At the HSE06 level, Au3BO4 (space group C2) shows a calculated bandgap energy of 0.77 eV.
At the r2SCAN level, PtHfCa4O8 (space group P2/m, No. 10) (under biaxial strain of -3% in the (010) plane) shows a lattice constant a of 5.556 Å, a cell parameter along the b axis of 3.301 Å, a c-axis length of 9.402 Å, a mass per unit volume of 6.373 g/cc, a ⟨dNN⟩ of 2.122 Å and a shortest Hf–neighbor distance in the first coordination shell of 2.027 Å.
According to r2SCAN+rVV10, Na2BiNpSe4 (space group P2/m) has a conduction-band effective mass of 0.36 m_e.
According to HSE06, CrLuO4 (space group I4_122, No. 98) has a calculated bandgap energy of 1.89 eV.
According to r2SCAN + spin-orbit coupling, low-temperature monoclinic BiBaO3 (space group P2_1/c, No. 14) (remark: The undoped crystal's own electrons and holes change the coefficient by 10 μV/K or more up to 10¹⁸ per cm³ at 300 K, up to 10²⁰ at 600 K and up to 10²⁰ at 900 K, and the second set's often at heavier doping and lower temperature too. Those values, of which some even have their sign reversed, hang on the gap, and on giving electrons and holes the same relaxation time. r2SCAN usually makes a gap too narrow. HSE06 gives these bands a gap of 0.60 eV) has a 300 K intrinsic carrier concentration of 3e+17 cm⁻³, a 600 K intrinsic carrier concentration of 8e+18 cm⁻³ and a 900 K intrinsic carrier concentration of 3.1e+19 cm⁻³.
At the r2SCAN level, the (041) surface of ScSiH (space group Cmcm) shows a specific surface energy of 1.00 J/m2.
According to r2SCAN, interstitial ruthenium (Ru_i) diffusion in orthorhombic Si2N2O (1+ charge state, unpaired electrons: 3) has a migration barrier Em in the [0 0 1] direction of 0.60 eV.
At the r2SCAN level, Cu2MgCaGe2 (space group P-3m1, No. 164) shows an enthalpy of formation of -0.37 eV atom⁻¹.